When La3YSe6 in R-3 is calculated with r2SCAN+rVV10, the occupation n_5d per La atom is 1.7, the occupation n_4f per La atom is 0.2, the occupied La 4f band centre relative to the VBM is -0.93 eV, the occupation n_4d per Y atom is 1.8, the occupation n_4p per Se atom is 4.7 and the occupied Se 4p band centre relative to the VBM is -1.43 eV.